DFT results

Au3SiBi [Pmn2_1, no. 31] | DFT-r2SCAN | nearest neighbours (Au–Si) 2.38 Å | nearest neighbours (Au–Bi) 2.99 Å
RhFe7V4Si4 [P-43m, no. 215] | MACE-MPA-0 (machine-learned potential) | formation energy -0.5 eV per atom
C22H14Cl2F4N6O2Zn [C2, no. 5] | r2SCAN+rVV10 | distance to the next valence band 0.01 eV
MgIn2SnAs4 [I-42m] | HSEsol | volume 27 Å³ per atom
GaNiNb6 [Pm-3, no. 200] | SOGGA | volume 16 Å³ per atom
zinc-blende BN, diffusion of the Al_B-V_B complex, charge state -3 | CCSD(T) embedded in RPA+ (remark: this method missed its lab check) | migration barrier (in all three dimensions) 3.38 eV
Fe2TiBa3O9 [P-3m1, no. 164], neutral iron vacancy, 30-atom cell | DFT-r2SCAN | computed gap between filled and empty levels 0.000 eV
Bi2GaIn [I-42d, no. 122], (110)-oriented surface, 9.2 Å film | BEEF-vdW | surface electron affinity 4.1 eV
InSi3N5 [P2_1, no. 4] | DFT-r2SCAN | volume 12 Å³ per atom
Zn2Ni6Fe [P-62m, no. 189] | DFT-r2SCAN | interband ε2 (0.5 eV) 63 | interband ε2 (0.75 eV) 48 | interband ε2 (1 eV) 43 | interband ε2 (1.25 eV) 34 | interband ε2 (1.5 eV) 27 | interband ε2 (2 eV) 22
TiP2S6 [R3, no. 146] | r2SCAN+rVV10 and r2SCAN | elastic constant (C11) 78.3 GPa | elastic constant (C12) 22.0 GPa | elastic constant (C13) 2.1 GPa | elastic constant (C33) 30.1 GPa | elastic constant (C44) 7.7 GPa | elastic constant (C14) -0.4 GPa
RuCoLa2O6 [P2_1/c, no. 14] | r2SCAN+U | elastic constant (C46) -4.1 GPa
antifluorite Mg2Sn [Fm-3m], interstitial Sn | r2SCAN with HSE06 band edges (remark: further charges may be stable) | transition level above valence band (+2/+1) 0.17 eV | transition level below conduction band (+2/+1) 0.03 eV | transition level above valence band (+1/0) 0.19 eV | transition level below conduction band (+1/0) 0.01 eV
TaLaRa2O6 [C2/m, no. 12] | DFT-r2SCAN | formation energy -3.3 eV per atom
Au2Mg3Ca [Pmc2_1, no. 26] | DFT-r2SCAN | states at the Fermi level per eV per atom of its element (Ca 3d) 0.51 | states at the Fermi level per eV per atom of its element (Au 5d) 0.038
Ba2LaRuO6 [R-3], +2% uniaxial strain along [0001] | DFT-HSE06 | lattice constant a 6.018 Å | lattice constant c 14.93 Å | density 6.495 g/cm³ | mean distance to the nearest neighbour 2.155 Å | shortest distance from Ru to its first shell of neighbours 1.951 Å | longest distance from Ru to its first shell of neighbours 1.951 Å
Ru3MoSc2 [Cmmm, no. 65] | DFT-r2SCAN | computed band gap 0.0 eV
Mg3MnSe4 [P-43m] | r2SCAN+rVV10 | mean Bader charge (Mg) 1.65 e | mean Bader charge (Mn) 1.14 e | mean Bader charge (Se) -1.52 e
AgRhF6 [P-1] | DFT-r2SCAN | elastic constant (C44) 15.0 GPa | elastic constant (C55) 29.7 GPa | elastic constant (C66) 15.1 GPa | elastic constant (C14) -8.5 GPa | elastic constant (C15) 8.8 GPa | elastic constant (C16) -0.3 GPa
CdNa6I8 [Fm-3m, no. 225] | r2SCAN+rVV10 shifted to the HSE06 gap | refractive index at long wavelengths 1.90 | electronic permittivity 3.61 | refractive index at 589 nm 1.96 | Abbe number 21 | onset of direct absorption at 1 per μm 3.59 eV | computed onset above band gap 0.09 eV
Pt2IrRh [I-4m2, no. 119] | DFT-r2SCAN | formation energy 0.0 eV per atom
Li3US4 [P2/c] | DFT-r2SCAN | formation energy -1.6 eV per atom
Ga6P2AsSb3 [P3m1, no. 156] | HISS+SOC | computed band gap 0.2 eV
Pu3NpRb4S8 [R-3m, no. 166] | DFT-HSE06 | computed band gap 1.7 eV